Calculated properties

Crystal; Space group; Functional; Interband imaginary permittivity ε″ at 0.5 eV; Interband imaginary permittivity ε″ at 0.75 eV; Interband imaginary permittivity ε″ at 1 eV; Interband imaginary permittivity ε″ at 1.25 eV; Interband imaginary permittivity ε″ at 1.5 eV; Interband imaginary permittivity ε″ at 2 eV
orthorhombic barium nickel antimonide (BaNiSb₂); Cmcm; r2SCAN+rVV10; 48; 34; 25; 23; 19; 12